1. Fe3Ge4 (C2/m), (31-2) surface, ending in Ge over Fe: r²SCAN moment within spheres of topmost atoms (Fe) 2.78 μB
2. YMoO₄(010) surface (C2/c, #15), 2 O termination above Y: r2SCAN+U moment within spheres of topmost atoms (Mo) 0.45 μB
3. Mn₃GeC(101) surface (I4/mcm, #140), a half layer of C termination above Mn: r²SCAN moment within spheres of topmost atoms (Mn) 3.29 μB
4. TbCr₄Al₈(110) surface (I4/mmm, #139), a half layer of Cr termination above 2 Al: r²SCAN (remark: 4f moments left out) moment within spheres of topmost atoms (Cr) 3.41 μB
5. Sr₃Cu₂Fe₂O₅Se₂(001) surface (I4/mmm, #139), a half layer of Cu termination above Se: r²SCAN moment within spheres of topmost atoms (Fe) 3.58 μB
6. Co₃Al₂Si(001) surface (P4/mmm, #123), a half layer of Si termination above Co: r²SCAN moment within spheres of topmost atoms (Co) 0.03 μB
7. GaCr(BO3)2 (R-3), (11-20) surface, ending in O over 2 O: r2SCAN+U moment within spheres of topmost atoms (Cr) 2.34 μB
8. C₁₀H₁₈Cu₂N₄O₁₀(010) surface (P-1, #2), a half layer of H termination above a half layer of H and O: r2SCAN+rVV10 moment within spheres of topmost atoms (Cu) 0.66 μB